[DFT (r2SCAN)] Y4Au3Sn (space group Pmm2): states at the Fermi level per eV per atom of its element (Y 4d) = 0.85, states at the Fermi level per eV per atom of its element (Au 5d) = 0.055, states at the Fermi level per eV per atom of its element (Sn 5s) = 0.012, states at the Fermi level per eV per atom of its element (Sn 5p) = 0.39
[r2SCAN+U] FeCo4La2Sr3O15 (space group #1): energy above hull = 25 meV/atom, density = 6.27 g/cm³
[DFT (r2SCAN)] Nb2RhPd6 (space group C2/m): field gradient Vzz (Nb) = 1.35 ×10²¹ V/m², field gradient's asymmetry (Nb) = 0.91, quadrupole coupling size (Nb) = 10.5 MHz, highest NQR line (Nb) = 1.62 MHz, field gradient Vzz (Rh) = -10.4 ×10²¹ V/m², field gradient's asymmetry (Rh) = 0.32
[r2SCAN+rVV10] 1L Bi2Te3 on a Ti(10-10) electrode (remark: the sheet didn't stay whole): unrelaxed work of separation = 4.45 J/m², spacing = 1.56 Å, work function of the contact = 3.96 eV, change of vacuum level on adding the sheet = 0.641 eV
[DFT (r2SCAN)] Zn2Au4CuMg (space group #166): field gradient Vzz (Mg) = 0.05 ×10²¹ V/m², field gradient's asymmetry (Mg) = 0.00, quadrupole coupling size (Mg) = 0.244 MHz, highest NQR line (Mg) = 0.073 MHz, field gradient Vzz (Zn) = 0.27 ×10²¹ V/m², field gradient's asymmetry (Zn) = 0.00
[DFT (PBEsol)] ZnHg2PbS4 (space group #121): elastic Debye temperature = 126.8 K
[r2SCAN+U] Pb2NiP2O8 (space group #14): Neel temperature = 2.1 K, mean field temperature = 4.3 K, Curie Weiss temperature = -4.1 K, magnon bandwidth = 1.3 meV, fastest magnon speed = 0.72 km/s, slowest magnon speed = 0.21 km/s
[r2SCAN shifted to the HSE06 gap] SrLaMnN4 (space group P21/m): theoretical onset above band gap = 0.12 eV, onset of direct absorption at 10 per μm = 2.47 eV, direct absorption at 589 nm = 0.00 per μm, efficiency of an ideal solar cell 0.5 μm thick by direct absorption = 17.3 %
[DFT (r2SCAN)] RhPt5Zn4 (space group P4/mmm): reflectance (450 nm) = 57 %, reflectance (550 nm) = 61 %, reflectance (633 nm) = 61 %, reflectance (650 nm) = 61 %
[DFT (r2SCAN)] Zn2PbCaF8 (space group #82): mean Bader charge (Ca) = 1.71 e, mean Bader charge (Pb) = 1.65 e, mean Bader charge (Zn) = 1.49 e, mean Bader charge (F) = -0.79 e
[HSE06 + SOC] CuBC4N4 (space group #215), CB electrons: Seebeck coefficient at 300 K (doping 1e+18 per cm³) = -773 μV/K, Seebeck coefficient at 300 K (doping 1e+19 per cm³) = -575 μV/K, Seebeck coefficient at 300 K (doping 1e+20 per cm³) = -377 μV/K, Seebeck coefficient at 300 K (doping 1e+21 per cm³) = -185 μV/K
[DFT (r2SCAN)] TiTaGaC (space group P63mc): reflectance (450 nm) = 50 %, reflectance (550 nm) = 46 %, reflectance (633 nm) = 49 %, reflectance (650 nm) = 50 %
[r2SCAN+rVV10] TiPbLi2Cl8 (space group #2): nearest neighbours (Ti–Cl) = 2.31 Å, nearest neighbours (Li–Cl) = 2.33 Å, nearest neighbours (Pb–Cl) = 2.82 Å
[DFT (r2SCAN)] Gd2OSe2 (space group #62): isochoric specific heat at 298 K = 0.236 J/(g K)
[DFT (r2SCAN)] CoMoTi4 (space group #65): energy of formation = -0.1 eV/atom
[DFT (PBEsol)] SnBa4SiO8 (space group #6): lowest optical phonon at the zone centre (negative if imaginary) = -41.98 cm⁻¹, mean electronic relative permittivity = 3.575, long-wavelength refractive index (mean over directions) = 1.891
[DFT (r2SCAN)] CrVTi4N6 (space group #12), neutral interstitial nitrogen, 24-atom supercell, referenced to the pure elements (remark: doubtful: the cells may be in different spin or electronic states, so their differences needn't come from the stated change): defect formation energy = 3.9 eV
[r2SCAN+rVV10] defect chalcopyrite In2ZnTe4: field gradient Vzz (Zn) = -0.35 ×10²¹ V/m², field gradient's asymmetry (Zn) = 0.00, quadrupole coupling size (Zn) = 1.03 MHz, highest NQR line (Zn) = 0.308 MHz, field gradient Vzz (Te) = -27.2 ×10²¹ V/m², field gradient's asymmetry (Te) = 0.40
[DFT (r2SCAN)] Rh5NiSc2B2 (space group #127): theoretical band gap = 0.0 eV
[r2SCAN+rVV10] Tl3Ga3SiSe8 (space group P-42c): volume = 27 Å³/atom
[BEEF-vdW] Gd2Si2O7 (space group #12), pressure: 10 GPa: largest spin moment on one atom = 6.760 μB
[DFT (r2SCAN)] BiLaCaSrO6 (space group #7) (remark: signs depend on the cell's orientation): piezoelectric strain coefficient (d11) = 1.7 pC/N, piezoelectric strain coefficient (d12) = 0.0 pC/N, piezoelectric strain coefficient (d13) = -0.9 pC/N, piezoelectric strain coefficient (d15) = 1.8 pC/N, piezoelectric strain coefficient (d24) = -2.6 pC/N, piezoelectric strain coefficient (d26) = 0.0 pC/N
[DFT (r2SCAN)] PtNiSc2C (space group #123): mean interband ε2 from 800 to 2500 nm = 27
[SevenNet-0 (machine-learned potential)] Sn2Cu (space group #225), at the lattice parameters of IrSn2: lowest optical phonon at the zone centre (negative if imaginary) = 96.39 cm⁻¹